Simulation summary

r2SCAN+D4 gives C2HO2NS2 (space group P21/c) a unit cell volume of 451.2 Å³ and a number of formula units Z of 4.